First-principles data

Formula; Space group; System; Functional; Result
MgCoNiIn; F-43m; -; r2SCAN meta-GGA; "nearest neighbours (Co–In) 2.67 Å; nearest neighbours (Mg–Co) 2.67 Å; nearest neighbours (Mg–Ni) 2.67 Å"
trigonal Co2Ir5SiGe3; P3m1, trigonal; -; v2-sregTM; density of states within about 0.4 eV of the Fermi level 0.679 states/eV per atom
Mo5B3; I4/mcm; -; r2SCAN meta-GGA; "percent change of axes for 1 percent of volume (a) 0.33; percent change of axes for 1 percent of volume (c) 0.34"
cubic GaCrMn2; Fm-3m, cubic; -; r2SCAN meta-GGA; "nearest neighbours (Mn–Cr) 2.66 Å; nearest neighbours (Mn–Ga) 2.66 Å"
rhombohedral Cr2CdGeO6; R3, rhombohedral; cell parameters taken from CdCr2SnO6; HSE06 hybrid DFT; calculated band gap 3.79 eV
rhombohedral In2Sr3O4Te2; R-3m, rhombohedral; cell parameters taken from Sr3Bi2O4Te2; rVV10; "mean distance to the nearest neighbour 2.695 Å; mean distance from the In site to its 6 nearest neighbours 2.777 Å"
rhombohedral ZnBiO3; R3, rhombohedral; -; HSE06 + spin-orbit coupling; undoped Seebeck coefficient with scattering by density of states (900 K) -799 μV/K
MoSSe on PtTeS; -; -; r2SCAN+rVV10; "binding energy 16.8 meV/Å²; spacing 3.34 Å"
hexagonal Au6K4S5; P-62c, hexagonal; -; r2SCAN+rVV10; "shear modulus 9.4 GPa; Young's modulus 25.2 GPa; Poisson ratio 0.34; density 6.42 g/cm³; hydrostatic bulk modulus 27.0 GPa; universal anisotropy index 0.25"
monoclinic CrRbGeS3; P2_1/m, monoclinic; -; r2SCAN meta-GGA; "energy above hull 47 meV/atom; cohesive energy 3.79 eV/atom; density 3.55 g/cm³"
tetragonal Mn3Ba2Sb2O2; I4/mmm, tetragonal; -; r2SCAN meta-GGA; states at Fermi level with spin-orbit coupling 0.16 per eV per atom
monoclinic LiNa5Br6; C2/m, monoclinic; -; r2SCAN+rVV10; "electrons per atom (filled shells, Br 4p) 5.7; band centre from the valence band top (filled shells, Br 4p) -0.97 eV"